DFT results

When B32 InNa is calculated with r²SCAN, the highest phonon energy is 24 meV.